PET-MAD-S 1.6 (machine-learned potential) gives Ni4La3Si4 (space group Immm) a cell volume (Z = 2) of 405.8 Å³.